Task: estimate the HSE06+SOC result for electrons as charge carriers in Cu2 Se4 Si1 Sr1 in I222.
Answer: Seebeck coefficient at 600 K and a carrier concentration of 1e+18 cm⁻³ -458 μV/K, Seebeck coefficient at 600 K and a carrier concentration of 1e+19 cm⁻³ -264 μV/K and Seebeck coefficient at 600 K and a carrier concentration of 1e+20 cm⁻³ -101 μV/K

Task: estimate the HSE06+SOC result for electrons as charge carriers in B1 Ga7 N8 in Cm.
Answer: Seebeck coefficient at 600 K and a carrier concentration of 1e+18 cm⁻³ -406 μV/K, Seebeck coefficient at 600 K and a carrier concentration of 1e+19 cm⁻³ -216 μV/K and Seebeck coefficient at 600 K and a carrier concentration of 1e+20 cm⁻³ -72 μV/K

Task: estimate the r²SCAN+SOC result for electrons in Cs2Hg3S4 in Ibam.
Answer: Seebeck coefficient at 600 K and a carrier concentration of 1e+18 cm⁻³ -443 μV/K, Seebeck coefficient at 600 K and a carrier concentration of 1e+19 cm⁻³ -250 μV/K and Seebeck coefficient at 600 K and a carrier concentration of 1e+20 cm⁻³ -93 μV/K

Q: What does HSE06+SOC give for holes in the valence band of zinc blende HgSe in F4̄3m?
A: The Seebeck coefficient at 600 K and a carrier concentration of 1e+18 cm⁻³ is -52 μV/K, the Seebeck coefficient at 600 K and a carrier concentration of 1e+19 cm⁻³ is 37 μV/K, the Seebeck coefficient at 600 K and a carrier concentration of 1e+20 cm⁻³ is 174 μV/K and the Seebeck coefficient at 600 K and a carrier concentration of 1e+21 cm⁻³ is 79 μV/K.

Task: estimate the r²SCAN+SOC result for electrons as charge carriers in Cu2 Se2 Sn1 Te2 Zn1 in Fmm2 (remark: The undoped crystal's own electrons and holes change the coefficient by 10 μV/K or more up to 10²⁰ per cm³ at 300 K, up to 10²⁰ at 600 K and up to 10²⁰ at 900 K, and the second set's often at heavier doping and lower temperature too. Those values, of which some even have their sign reversed, hang on the overlap, and on giving electrons and holes the same relaxation time. r2SCAN can close a real gap. HSE06 gives these bands a gap of 0.19 eV).
Answer: Seebeck coefficient at 600 K and a carrier concentration of 1e+18 cm⁻³ 12 μV/K, Seebeck coefficient at 600 K and a carrier concentration of 1e+19 cm⁻³ 7 μV/K, Seebeck coefficient at 600 K and a carrier concentration of 1e+20 cm⁻³ -42 μV/K and Seebeck coefficient at 600 K and a carrier concentration of 1e+21 cm⁻³ -45 μV/K

Q: What does r²SCAN+SOC give for electrons as charge carriers in B2 Ca1 Ge1 O6 in R3̄?
A: The Seebeck coefficient at 600 K and a carrier concentration of 1e+18 cm⁻³ is -660 μV/K, the Seebeck coefficient at 600 K and a carrier concentration of 1e+19 cm⁻³ is -462 μV/K, the Seebeck coefficient at 600 K and a carrier concentration of 1e+20 cm⁻³ is -268 μV/K and the Seebeck coefficient at 600 K and a carrier concentration of 1e+21 cm⁻³ is -91 μV/K.

Task: estimate the r²SCAN+SOC result for electrons as charge carriers in Rh1 Sn1 in P2₁3 (remark: The undoped crystal's own electrons and holes change the coefficient by 10 μV/K or more up to 10²¹ per cm³ at 300 K, up to 10²¹ at 600 K and up to 10²¹ at 900 K, and the second set's often at heavier doping and lower temperature too. Those values, of which some even have their sign reversed, hang on the overlap, and on giving electrons and holes the same relaxation time. HSE06 gives these bands no gap).
Answer: Seebeck coefficient at 600 K and a carrier concentration of 1e+18 cm⁻³ 39 μV/K, Seebeck coefficient at 600 K and a carrier concentration of 1e+19 cm⁻³ 39 μV/K, Seebeck coefficient at 600 K and a carrier concentration of 1e+20 cm⁻³ 37 μV/K and Seebeck coefficient at 600 K and a carrier concentration of 1e+21 cm⁻³ -9 μV/K

Task: estimate the HSE06+SOC result for electrons in ScInO3 in Pnma.
Answer: Seebeck coefficient at 600 K and a carrier concentration of 1e+18 cm⁻³ -471 μV/K, Seebeck coefficient at 600 K and a carrier concentration of 1e+19 cm⁻³ -276 μV/K and Seebeck coefficient at 600 K and a carrier concentration of 1e+20 cm⁻³ -108 μV/K